Simulation summary

KAgO (space group F-43m)
functional: WC
cell volume V: 212.8 Å³
number of atoms in the cell: 12

Ag5Ga (space group C2/m)
functional: r2SCAN
unit cell volume (Z = 2): 204.7 Å³

Sc2Tl (space group P63/mmc)
functional: PBE
unit cell volume: 140.5 Å³
number of formula units Z: 2
volume per atom: 23.41 Å³

orthorhombic SnSi7 (space group Pmm2, #25)
functional: GFN1-xTB (tight binding)
cell volume: 183.5 Å³
number of formula units Z: 1

Sr3Al5P (space group P21/m)
functional: r2SCAN
conventional cell volume: 920.5 Å³
number of atoms in the cell: 36

WMo3N4 (space group Imm2)
functional: PET-MAD-S 1.6 (machine-learned potential)
unit-cell volume (16 atoms): 161.4 Å³

PbB2SeS3 (space group C2)
functional: PBEsol
conventional cell volume (14 atoms): 271.8 Å³

monoclinic ZrGa2O5 (space group C2/c, #15)
functional: r2SCAN
conventional cell volume: 401.3 Å³
number of atoms in the cell: 32

trigonal ordered AlP0.5As0.5 (space group P3m1, #156)
functional: r2SCAN+D4
cell volume: 171.9 Å³
number of atoms in the cell: 8

rhombohedral RuCrFe2O6 (space group R3, #146)
functional: r2SCAN+U
unit cell volume (hexagonal axes, Z = 3): 306.3 Å³
volume per atom: 10.21 Å³

hexagonal ZnKAs (space group P63/mmc, #194)
functional: PBEsol
unit cell volume: 155.0 Å³
number of atoms in the cell: 6
volume per atom: 25.83 Å³

Hg2CuTi-type CoMn2Ge
functional: SevenNet-0 (machine-learned potential)
unit cell volume: 188.0 Å³
number of formula units Z: 4